DFT results

Within PET-OMat-S (machine-learned potential), hexagonal Hf2N2Se [P63/mmc, no. 194] is found to have a volume of 15.1 Å³/atom.
Within r2SCAN on a learned potential's paths, Se migration by the vacancy mechanism in CoTa8Se8 [Pnma] (path: the easiest) is found to have a migration barrier of 2.14 eV.
tetragonal Mn2Al intermetallic [I4/mmm, no. 139] was studied in r²SCAN (remark: With all its spins parallel, the crystal lies 41 meV per spin above this order in r2SCAN, which is far less than in the model. So its spins don't follow the model, and none of these values can be relied on), where its mean spins with what they induce (Mn) equals 3.09 μB.
orthorhombic potassium magnesium beryllium arsenide K2MgBeAs2 [Ibam, no. 72] was studied in r²SCAN, where its nearest neighbours (Be–As) equals 2.44 Å, its nearest neighbours (Mg–As) equals 2.66 Å and its nearest neighbours (K–As) equals 3.18 Å.
Within r²SCAN, monoclinic ordered YSn0.75Ge0.25 [Cm, no. 8] is found to have a density of states within about 0.4 eV of the Fermi level of 0.500 states/eV per atom, a highest zone-centre vibration of the computed cell of 190.2 cm⁻¹ and an energy of mixing from YSn and YGe in the Cmcm structure of 25.48 meV/atom.
orthorhombic strontium copper germanide SrCuGe2 [Cmcm, no. 63] was studied in r²SCAN, where its colour CIELAB (L*) equals 72, its colour CIELAB (a*) equals 2, its colour CIELAB (b*) equals 2 and its colour CIELAB (C*) equals 3.
Within r2SCAN + SOC, La2FeCo2 [Immm] is found to have an orbital moments (spins along a, Co) of 0.056 μB.
Within r2SCAN + SOC, monoclinic AgBSe2 [C2/c, no. 15] is found to have a undoped conductivity over relaxation time (best conducting, 900 K) of 0.0034 ×10¹⁸ per Ω m s, a undoped conductivity over relaxation time (second, 900 K) of 0.0027 ×10¹⁸ per Ω m s and a undoped conductivity over relaxation time (third, 900 K) of 0.0015 ×10¹⁸ per Ω m s.
a BaZrO3(110) (Pm-3m)/SiO2(100) (I-42d) junction was studied in r2SCAN+rVV10 with HSE06 band edges, where its valence offset (film less substrate) equals 1.85 eV and its conduction offset (film less substrate) equals -1.30 eV.
Within HSE06, orthorhombic Y2P4O13 [C2221, no. 20] is found to have an electronic permittivity of 2.55, a refractive index of 1.60, a birefringence of 0.048, a reflectance below the gap of 0.053 and an electronic polarisability of 21.3 Å³ per formula unit.
Within r²SCAN, monoclinic Ti2CoIn intermetallic [C2/m, no. 12] is found to have an elastic constant (C11) of 154 GPa, an elastic constant (C12) of 84.3 GPa, an elastic constant (C13) of 73.7 GPa, an elastic constant (C22) of 188 GPa, an elastic constant (C23) of 64.7 GPa and an elastic constant (C33) of 216 GPa.
rhombohedral Pb3TeO6 [R-3, no. 148] was studied in r²SCAN, where its electron density of states mass equals 1.7 m_e, its effective density of conduction states at 300 K equals 5.3e+19 per cm³, its distance to the next conduction band equals 0.45 eV, its hole mass equals 1.8 m_e, its hole density of states mass equals 5.6 m_e and its effective density of valence states at 300 K equals 3.3e+20 per cm³.
Within r²SCAN, the (101) surface of MgP2 [P43212] (ending in Mg (out of MgP) over P (out of MgP) and P) is found to have a surface energy of 0.82 J/m2.
Within r²SCAN, ScRhO3 [Pnma] is found to have a field gradient Vzz (Sc) of -5.38 ×10²¹ V/m², a field gradient's asymmetry (Sc) of 0.59, a quadrupole coupling size (Sc) of 28.6 MHz, a highest NQR line (Sc) of 5.90 MHz, a field gradient Vzz (Rh) of -3.47 ×10²¹ V/m² and a field gradient's asymmetry (Rh) of 0.70.
rhombohedral cesium zinc cobalt fluoride Cs3Zn2CoF9 [R-3m, no. 166] was studied in r2SCAN+U, where its energy above hull equals 8 meV/atom and its density equals 5.08 g/cm³.
Within r²SCAN, orthorhombic NbPd5Pt6 intermetallic [Immm, no. 71] is found to have a mean interband ε2 from 800 to 2500 nm of 72.
Within r2SCAN+rVV10, tetragonal C24H20AsI [I-4, no. 82] is found to have an electron effective mass of 7.30 m_e.
Within r²SCAN, tetragonal ordered TiNiCuIn0.5Ga0.5 [P-4m2, no. 115] is found to have a quadrupole coupling size (Cu) of 4.61 MHz, a highest NQR line (Cu) of 2.51 MHz, a field gradient Vzz (In) of 0.05 ×10²¹ V/m², a field gradient's asymmetry (In) of 0.00, a quadrupole coupling size (In) of 0.973 MHz and a highest NQR line (In) of 0.162 MHz.
Within r²SCAN, a neutral Mg vacancy in orthorhombic MgSiN2 [Pna21] (Mg-rich) is found to have a formation energy of 6.70 eV.
rhombohedral MoS2 (molybdenum disulfide) [R-3m, no. 166] was studied in G0W0 from r2SCAN (with r2SCAN's spin-orbit coupling added), where its calculated least direct gap by G0W0 with spin-orbit coupling equals 2.01 eV and its calculated excess of the least direct gap over the band gap by G0W0 with spin-orbit coupling equals 0.59 eV.
Within r²SCAN, rhombohedral gold scandium sulfide AuScS2 [R-3m, no. 166] is found to have a nearest neighbours (Au–S) of 2.29 Å and a nearest neighbours (Sc–S) of 2.58 Å.
orthorhombic calcium vanadium oxide CaV4O10 [Pmm2, no. 25] was studied in r2SCAN+U and HSE06 (remark: signs depend on the cell's orientation), where its piezoelectric stress coefficient (e15) equals 0.06 C/m², its piezoelectric stress coefficient (e24) equals -0.16 C/m², its piezoelectric stress coefficient (e31) equals 0.11 C/m², its piezoelectric stress coefficient (e32) equals -0.05 C/m² and its piezoelectric stress coefficient (e33) equals 0.12 C/m².
the (100) monoclinic francium gallium sulfide FrGaS2 surface [C2/c, no. 15] (film 10.3 angstroms in thickness) was studied in PBEsol, where its surface electron affinity equals 2.56 eV.
Within r²SCAN, LaCoGaN [P4/nmm] is found to have a shear modulus of 54.3 GPa, a Young's modulus of 142 GPa, a Poisson ratio of 0.30, a density of 7.23 g/cm³, a hydrostatic bulk modulus of 118 GPa and a universal anisotropy index of 0.18.
Within r²SCAN, orthorhombic hafnium niobium boride HfNb3B4 [Pmm2, no. 25] is found to have an absorption of a small sphere in water (400 to 700 nm) of 13 μm²/μm³ and an absorption of a small sphere in water (700 to 1350 nm) of 4.5 μm²/μm³.
Within DD-RSH-CAM with spin-orbit coupling, orpiment (As2S3) [P21/c] (on the r2SCAN+rVV10 structure) is found to have a calculated band gap of 3.02 eV. In experiments on As2S3 (P21/c), the band gap is 2.5 eV (monoclinic).
hexagonal manganese nitride Mn3N [P6322, no. 182] was studied in r2SCAN+rVV10, where its density equals 6.40 g/cm³, its energy above competing phases equals 42 meV/atom, its cohesive energy equals 4.17 eV/atom and its states at Fermi level equals 0.46 per eV per atom.
Within PBEsol, Ni4B3 [C2/c] is found to have an electron phonon coupling lambda of 0.31, a three lowest branches share of lambda of 18 %, a superconducting temperature of 0.00 K, a superconducting temperature anisotropic of 0.00 K, a Sommerfeld coefficient with phonon enhancement of 9.5 mJ/(K² mol of formula units) and a states of both spins at Fermi level of 0.44 per eV per atom.
zinc-blende GaN [F-43m] (-1.5% uniaxial strain along [111]) was studied in r²SCAN, where its energy relative to the unstrained cell equals 3.172 meV/atom and its uniaxial stress, positive in tension equals -5.755 GPa.
Within HSE06, a P_In center in rhombohedral ZnInGaO4 (indium gallium zinc oxide) [R3m, no. 160] (remark: further charges may be stable) is found to have a transition level above valence band (+2/+1) of 2.92 eV, a transition level below conduction band (+2/+1) of 0.11 eV, a transition level above valence band (+1/0) of 3.00 eV and a transition level below conduction band (+1/0) of 0.03 eV.
orthorhombic vanadium nickel antimonide VNiSb2 [Pnma, no. 62] was studied in r²SCAN, where its states at the Fermi level equals 0.43 per eV per atom.
Within r2SCAN+rVV10 with HSE06 band edges, I-42d CuGaSe2(103) on I-42d AgGaS2(103), fit 2 (remark: not checked against measurements) is found to have a valence offset (film less substrate) of 0.78 eV and a conduction offset (film less substrate) of -0.13 eV.